First-principles data

Mn2Fe8Hg3 (P-4m2) by r2SCAN => area-weighted mean surface energy from the Wulff construction 0.77 J/m^2, surface area fraction of the dominant form on the equilibrium crystal shape 63 %, elongation of the equilibrium crystal shape 1
Fd-3m LiGa(110) on top of R-3c LaAlO3(11-20) by r2SCAN+rVV10 => minimum interfacial distance 1.77 Å, potential step due to the interface dipole 1.02 eV
ScNi4Sn (F-43m) by r2SCAN => bulk resistivity at room temperature 53.0 μΩ cm
In3Sn(PF6)3Cl2 (P1) by HSE06 => computed Eg^dir 4.52 eV
Sc10Sb5As3Se2 (Pm, no. 6) by PET-OMAD-S (machine-learned potential) => vt (polycrystal) 2.856 km s⁻¹, Debye characteristic temperature from elastic data 336.4 K
Rb2LiAsO4 (Cmc2_1, no. 36) by r2SCAN => B/G 2.86, vl 3.81 km s⁻¹, vt 1.86 km s⁻¹, Debye sound velocity vD 2.09 km s⁻¹, Debye temperature TD 243 K, minimum lattice thermal conductivity 0.64 W/m-K
Ba2ZnSnS5 (Cmc21) by r2SCAN+rVV10 => me* 0.35 m₀
Ba4TiN4 (P-1), C on N's site, site 2i at 0.08 0.64 0.14 by r2SCAN with HSE06 band edges => number of unpaired electrons per defect of charge +3 0.00, number of unpaired electrons per defect of charge +2 1, number of unpaired electrons per defect of charge 0 1, number of unpaired electrons per defect of charge -1 0.00
BaAg2Sn (R-3m) by r2SCAN => real part of the dielectric function at 633 nm -7.8, Im(ε) at 633 nm 14
Ni6B2As (Immm, no. 71) by r2SCAN => heat of formation -0.20 eV per atom
potassium tritelluride (Pnma, no. 62), Sb_Te defect, Wyckoff 4c, x = 0.38, y = 0.25, z = 0.19 by r2SCAN+rVV10 with HSE06 band edges (remark: further charges may be stable) => zero-phonon line (ZPL) for hole capture at q = -1 0.93 eV, reorganization energy for hole capture by the q = -1 defect 0.24 eV, average phonon energy ⟨ħω⟩ for hole trapping at a defect of charge -1 14 meV, HR factor S, lower limit (h⁺ capture, charge state -1) 17.2, classical hole capture barrier (q = -1) 0.50 eV, emission maximum assuming radiative hole capture by a center of charge -1 0.69 eV
non-crystalline La2O3-HfO2-Al2O3 (35.1 mol% La2O3 and 17.6 mol% Al2O3, balance HfO2) by r2SCAN+rVV10 (remark: a learned potential made the glass; this method failed its lab check; its conductivities tend to be low) => thermal conductivity (Allen-Feldman, 100 K) 0.394 W/m-K, thermal conductivity (Allen-Feldman, 150 K) 0.530 W/m-K, thermal conductivity (Allen-Feldman, 200 K) 0.628 W/m-K, thermal conductivity (Allen-Feldman, 250 K) 0.695 W/m-K, thermal conductivity (Allen-Feldman, 400 K) 0.800 W/m-K, thermal conductivity (Allen-Feldman, 500 K) 0.832 W/m-K